First-principles data

| Formula | Space group | Theory | Remark | Result |
|---|---|---|---|---|
| Pt5Ni4 | No. 12 | DFT (r2SCAN) | doubtful | unit cell volume (Z = 2) 242.5 Å³ |
| tantalum digermanide | No. 180 | DFT (r2SCAN) | - | unit cell volume 144.3 Å³; number of formula units Z 3; volume per atom 16.03 Å³ |
| HfZrCO | P4/mmm | DFT (PBE) | - | cell volume 49.36 Å³; number of atoms in the cell 4 |
| TiNiAl3 | No. 156 | DFT (PBEsol) | - | volume of the unit cell (Z = 1) 78.53 Å³; volume per atom 15.71 Å³ |
| Ti4O5F | C2 | DFT (r2SCAN) | - | unit cell volume (20 atoms) 211.0 Å³ |
| Tl2CuInCl6 | No. 146 | r²SCAN+rVV10 | - | cell volume (hexagonal axes, Z = 3) 766.2 Å³ |
| Cu3Be2O5 | No. 131 | hybrid DFT (HSE06) | - | unit cell volume (Z = 2) 182.2 Å³ |
| Ag2SiSe3 | No. 36 | hybrid DFT (HSE06) | - | unit cell volume (24 atoms) 600.5 Å³ |
| K2InBi | No. 76 | DFT (r2SCAN) | - | cell volume (Z = 4) 662.4 Å³ |
| ZnSnSb2 | I-42d | optB88-vdW | - | cell volume (16 atoms) 520.8 Å³ |
| Hg2SSe | I-42d | hybrid DFT (HSE06) | - | unit-cell volume 442.1 Å³; number of atoms in the cell 16; volume per atom 27.63 Å³ |
| NaTi5Te10 | No. 2 | r²SCAN+rVV10 | - | unit cell volume (16 atoms) 465.6 Å³; volume per atom 29.10 Å³ |
| V6O11 | P-1 | r²SCAN+U | - | unit cell volume 344.1 Å³; number of formula units Z 2 |
| TaMnCo2 | No. 225 | DFT (PBEsol) | - | unit cell volume (Z = 4) 203.0 Å³ |
| Ba6SrCa2Zn3 | No. 35 | hybrid DFT (HSE06) | - | volume of the unit cell 1103 Å³; number of formula units Z 2 |
| InCu2Sb | No. 123 | DFT (PBEsol) | - | unit cell volume 76.39 Å³; number of atoms in the cell 4 |
| vacancy-ordered double perovskite potassium hexachloropalladate(IV) | - | DFT (r2SCAN) | - | volume of the unit cell (Z = 4) 929.2 Å³ |
| WFe4Pb2 | No. 72 | DFT (r2SCAN) | - | unit cell volume 492.2 Å³; number of formula units Z 4 |
| CdNpBr6 | No. 12 | r²SCAN+rVV10 | - | cell volume V (16 atoms) 514.7 Å³ |
| KOsF6 | R-3 | MS0 | - | cell volume (hexagonal axes) 357.5 Å³; number of formula units Z 3 |
| Cd2RuZn3 | No. 166 | optPBE-vdW | - | unit cell volume (hexagonal axes, 18 atoms) 304.5 Å³ |
| TiAuGa | F-43m | MACE-MPA-0 (machine-learned potential) | - | unit cell volume (12 atoms) 227.3 Å³ |
| Cs2GeBrCl4I | I4mm | DFT (PBEsol) | - | volume of the conventional unit cell (Z = 2) 574.6 Å³ |
| Zr4In5Al2 | No. 10 | DFT (r2SCAN) | - | unit cell volume 233.0 Å³; number of atoms in the cell 11; volume per atom 21.18 Å³ |